{"formula": "orthorhombic NaOH·H₂O", "sg": "No. 61", "xc": "HSE06", "theoretical electronic band gap of a single layer [eV]": 5.83}
{"formula": "orthorhombic Ba₂SrPd intermetallic", "sg": "No. 71", "xc": "r2SCAN+rVV10", "theoretical electronic band gap of a single layer [eV]": 0.00}
{"formula": "AsP", "sg": "C2/m", "xc": "HSE06", "theoretical electronic band gap of a single layer [eV]": 2.16}
{"formula": "rhombohedral indium sulfide (InS)", "sg": "No. 166", "xc": "HSE06", "theoretical electronic band gap of a single layer [eV]": 2.68}
{"formula": "monoclinic C₁₄H₁₆CuN₂O₆", "sg": "No. 14", "xc": "r2SCAN+rVV10", "theoretical electronic band gap of a single layer [eV]": 1.89, "theoretical monolayer direct band gap [eV]": 1.90}
{"formula": "monoclinic silver copper chloride (Ag₂Cu₂Cl₅)", "sg": "No. 11", "xc": "HSE06", "theoretical electronic band gap of a single layer [eV]": 1.40}